Calculated properties

Q: What does r2SCAN+U give for F6TiTl3 (space group #71)?
A: The ⟨q_Bader⟩(Tl) is 0.88 e, the ⟨q_Bader⟩(Ti) is 2.19 e and the ⟨q_Bader⟩(F) is -0.80 e.

Task: estimate the r2SCAN meta-GGA result for O8P2PbSn (space group #14).
Answer: ⟨q_Bader⟩(Pb) 1.56 e, ⟨q_Bader⟩(Sn) 2.74 e, ⟨q_Bader⟩(P) 3.89 e and ⟨q_Bader⟩(O) -1.51 e

Q: What does r2SCAN meta-GGA give for NaO2 (space group #61)?
A: The ⟨q_Bader⟩(Na) is 0.89 e and the ⟨q_Bader⟩(O) is -0.45 e.

Q: What does r2SCAN+rVV10 give for Br2ILa2 (space group #12)?
A: The ⟨q_Bader⟩(La) is 1.23 e, the ⟨q_Bader⟩(I) is -0.72 e and the ⟨q_Bader⟩(Br) is -0.87 e.

Task: estimate the r2SCAN+rVV10 result for CaTe4Y3 (space group #65).
Answer: ⟨q_Bader⟩(Ca) 1.39 e, ⟨q_Bader⟩(Y) 1.65 e and ⟨q_Bader⟩(Te) -1.59 e

Q: What does r2SCAN meta-GGA give for AuCu4Th (space group #216)?
A: The ⟨q_Bader⟩(Th) is 1.77 e, the ⟨q_Bader⟩(Cu) is -0.22 e and the ⟨q_Bader⟩(Au) is -0.91 e.

Q: What does r2SCAN meta-GGA give for MgMo4Rh5 (space group #123)?
A: The ⟨q_Bader⟩(Mg) is 1.55 e, the ⟨q_Bader⟩(Mo) is 0.72 e and the ⟨q_Bader⟩(Rh) is -0.88 e.

Task: estimate the r2SCAN meta-GGA result for RbCuScS3 (space group Cmcm).
Answer: ⟨q_Bader⟩(Rb) 0.83 e, ⟨q_Bader⟩(Cu) 0.58 e, ⟨q_Bader⟩(Sc) 1.86 e and ⟨q_Bader⟩(S) -1.09 e

Q: What does r2SCAN meta-GGA give for As2Co2La (space group #129)?
A: The ⟨q_Bader⟩(La) is 1.53 e, the ⟨q_Bader⟩(Co) is -0.08 e and the ⟨q_Bader⟩(As) is -0.69 e.

Task: estimate the r2SCAN meta-GGA result for AgCa2Ge (space group #123).
Answer: ⟨q_Bader⟩(Ca) 1.34 e, ⟨q_Bader⟩(Ag) -1.09 e and ⟨q_Bader⟩(Ge) -1.60 e

Q: What does r2SCAN meta-GGA give for LaNi8Si3 (space group C2/c)?
A: The ⟨q_Bader⟩(La) is 1.53 e, the ⟨q_Bader⟩(Ni) is -0.28 e and the ⟨q_Bader⟩(Si) is 0.23 e.

Task: estimate the r2SCAN+U result for Ca3Cu4O12Ra2Tl2 (space group #139).
Answer: ⟨q_Bader⟩(Tl) 1.42 e, ⟨q_Bader⟩(Ra) 1.60 e, ⟨q_Bader⟩(Ca) 1.58 e, ⟨q_Bader⟩(Cu) 1.03 e and ⟨q_Bader⟩(O) -1.24 e